First-principles data

Nb2W2Ta [I4/mmm, #139] by BEEF-vdW → unit cell volume (10 atoms) 172.8 Å³